Calculated properties

[r²SCAN] NiSnTe (Pmn21), (010) surface, ending in Te over Ni: outer atoms move out from slab middle (Te) = 0.07 Å
[r²SCAN] (001) FeSb2O6 surface (P4_2/mnm), a half-occupied layer of FeO2 termination above SbO2: outer atoms move out from slab middle (Fe) = -0.35 Å, outer atoms move out from slab middle (O) = -0.16 Å
[r²SCAN] lautite (CuAsS) (Pnma), (100) slab, CuS termination above As: outer atoms move out from slab middle (S) = 0.05 Å, outer atoms move out from slab middle (Cu) = -0.42 Å
[r²SCAN] (110) RuIrO4 surface (I4_1md), 2 O termination above RuIr: outer atoms move out from slab middle (O) = 0.06 Å
[r²SCAN] (103) ThCr2Si2-type TbIr2Si2 surface, Ir termination above Si: outer atoms move out from slab middle (Ir) = -0.29 Å
[r²SCAN] CuCr2O4 (I41/amd), (110) surface, ending in half a plane of Cu over 2 O: outer atoms move out from slab middle (Cu) = -0.72 Å
[r²SCAN] (011) Yb3Pd2Ga9 surface (Immm), a half-occupied layer of Ga termination above Ga and Pd: outer atoms move out from slab middle (Ga) = -0.28 Å
[r²SCAN+rVV10] BiInS2 (R-3m), (0001) surface, ending in half a plane of Bi over S: outer atoms move out from slab middle (Bi) = -0.86 Å
[r²SCAN] CrSnO4 (P21/c), (11-1) surface, ending in O over O and Cr2Sn2O4: outer atoms move out from slab middle (O) = -0.08 Å
[r²SCAN] (101) Sr5Ga6O14 surface (P2_1/c), a half-occupied layer of O termination above a half-occupied layer of O and O: outer atoms move out from slab middle (O) = -0.38 Å
[r²SCAN] Ba2ZnTeO6 (R-3m), (01-12) surface, ending in Ba over O: outer atoms move out from slab middle (Ba) = -0.36 Å
[r²SCAN] (201) Ta3NbC4 surface (Cmmm), Ta3NbC4 termination above Ta3NbC4: outer atoms move out from slab middle (C) = 0.06 Å, outer atoms move out from slab middle (Ta) = -0.13 Å, outer atoms move out from slab middle (Nb) = -0.12 Å
[r²SCAN] (10-1) Sc6Se2S3 surface (C2/m), Sc6Se2S3 termination above Sc6Se2S3: outer atoms move out from slab middle (S) = 0.16 Å, outer atoms move out from slab middle (Se) = 0.29 Å
[r²SCAN] BaAu2 (P6/mmm), (0001) surface, ending in half a plane of Au over Ba: outer atoms move out from slab middle (Au) = -0.34 Å
[r²SCAN] (0001) K2GeF6 surface (P-3m1), K termination above 3 F: outer atoms move out from slab middle (K) = -0.19 Å
[r²SCAN] (0001) LiVS2 surface (P-3m1), a half-occupied layer of Li termination above S: outer atoms move out from slab middle (Li) = -0.43 Å